Computed values

- orthorhombic AgAlP$_{2}$S$_{6}$ in Fdd2, orthorhombic: r²SCAN largest clamped film e31f 0.18 C/m², largest harvesting figure 0.28 GPa